Simulation summary

Task: estimate the LDA result for TiPtSSe3 (P3m1).
Answer: density of states within about 0.2 eV of the Fermi level 0.251 states/eV per atom